First-principles data

formula  symmetry  theory  γ [mJ/(mol K²)]
Ca2Co4B4ON  Cmmm  PBEsol+DMFT  21.64
Ni4Cu5  I4/mmm  PBEsol+DMFT  34.938
RuCo3Ni  Imm2  PBEsol+DMFT  50.15
Co3Sn4  R-3m  PBEsol+DMFT  26.348